DFT results

| formula | symmetry | system | functional | remark | result |
|---|---|---|---|---|---|
| Cu₂CdSiSeS₃ | Cm, monoclinic | In_Cd, under the most favorable growth conditions for the defect | r2SCAN with HSE06 band edges | - | formation energy E_f of the defect with charge +1 for a Fermi level at the top of the valence band -0.54 eV; formation energy E_f of the defect with charge 0 for a Fermi level at the top of the valence band 1.11 eV; formation energy E_f of the defect with charge -1 for a Fermi level at the top of the valence band 2.96 eV |
| TlCuThSe₃ | Cmcm, orthorhombic | Sm_Th, under the most favorable growth conditions for the defect | r2SCAN+rVV10 with HSE06 band edges | - | formation energy E_f of the defect with charge 0 for a Fermi level at the top of the valence band 0.79 eV; formation energy E_f of the defect with charge -1 for a Fermi level at the top of the valence band 0.82 eV |
| Zn₂GaPN₄ | I4̄, tetragonal | Nᵢ, at the chemical potentials of the host's decomposition phases | r2SCAN with HSE06 band edges | - | formation energy E_f of the defect with charge +1 for a Fermi level at the top of the valence band 3.82 eV; formation energy E_f of the defect with charge 0 for a Fermi level at the top of the valence band 5.73 eV; formation energy E_f of the defect with charge -1 for a Fermi level at the top of the valence band 8.48 eV |
| KZn₂(BO₃)Cl₂ | R32, rhombohedral | Li_Zn, under the most favorable growth conditions for the defect | r2SCAN with HSE06 band edges | further charges may be stable | formation energy E_f of the defect with charge 0 for a Fermi level at the top of the valence band 1.56 eV; formation energy E_f of the defect with charge -1 for a Fermi level at the top of the valence band 3.27 eV |
| Zr5Ti7O24 | Pc | interstitial H, in the growth that favours it most | r2SCAN with HSE06 band edges | further charges may be stable | formation energy E_f of the defect with charge +1 for a Fermi level at the top of the valence band -2.10 eV; formation energy E_f of the defect with charge -1 for a Fermi level at the top of the valence band 5.95 eV |
| Mg₂OSe | Pmmn, orthorhombic | Li_Mg, 2a site (0.25, 0.25, 0.17), most favorable growth conditions for the defect | r2SCAN with HSE06 band edges | - | formation energy E_f of the defect with charge 0 for a Fermi level at the top of the valence band 1.28 eV; formation energy E_f of the defect with charge -1 for a Fermi level at the top of the valence band 1.33 eV |
| Mg2Si2As3P | C2 | O on P's site, in the growth that favours it most | r2SCAN with HSE06 band edges | - | formation energy E_f of the defect with charge +1 for a Fermi level at the top of the valence band 1.29 eV; formation energy E_f of the defect with charge 0 for a Fermi level at the top of the valence band 2.23 eV; formation energy E_f of the defect with charge -1 for a Fermi level at the top of the valence band 3.44 eV |
| α-ZnSO₄ | - | Hᵢ, under the most favorable growth conditions for the defect | r2SCAN with HSE06 band edges | By its imaginary polar vibration the perfect crystal would distort at 0 K, and these numbers are for the undistorted form | formation energy E_f of the defect with charge +1 for a Fermi level at the top of the valence band -2.21 eV; formation energy E_f of the defect with charge -1 for a Fermi level at the top of the valence band 6.89 eV |
| normal spinel Mg₂TiO₄ | Fd3̄m, cubic | V_Mg, under the most favorable growth conditions for the defect | r2SCAN with HSE06 band edges | - | formation energy E_f of the defect with charge +3 for a Fermi level at the top of the valence band 2.76 eV; formation energy E_f of the defect with charge -1 for a Fermi level at the top of the valence band 6.04 eV; formation energy E_f of the defect with charge -2 for a Fermi level at the top of the valence band 7.96 eV |
| CaGa2S4 | Fddd | interstitial Ga, in the growth that favours it most | r2SCAN with HSE06 band edges | - | formation energy E_f of the defect with charge +3 for a Fermi level at the top of the valence band -1.98 eV; formation energy E_f of the defect with charge +2 for a Fermi level at the top of the valence band -1.00 eV; formation energy E_f of the defect with charge +1 for a Fermi level at the top of the valence band -0.40 eV; formation energy E_f of the defect with charge 0 for a Fermi level at the top of the valence band 2.86 eV; formation energy E_f of the defect with charge -1 for a Fermi level at the top of the valence band 5.51 eV |
| Sr₆CaHf(BO₃)₆ | R3̄, rhombohedral | La_Sr, under the most favorable growth conditions for the defect | r2SCAN with HSE06 band edges | further charges may be stable | formation energy E_f of the defect with charge +1 for a Fermi level at the top of the valence band -3.58 eV |
| Ba₂MgB₆O₁₂ | R3̄, rhombohedral | V_Ba, under the most favorable growth conditions for the defect | r2SCAN with HSE06 band edges | - | formation energy E_f of the defect with charge +1 for a Fermi level at the top of the valence band 5.58 eV; formation energy E_f of the defect with charge -1 for a Fermi level at the top of the valence band 6.09 eV; formation energy E_f of the defect with charge -2 for a Fermi level at the top of the valence band 8.58 eV |